Task: estimate the r²SCAN result for Pt substituting for Ni in ScNi2B (space group P3212) (1 in 18).
Answer: substitution energy -0.9 eV